Computed values

GaInAg2Te3Se (P1) was studied in DFT (r2SCAN), where its unit-cell volume equals 246.6 Å³ and its number of formula units Z equals 1.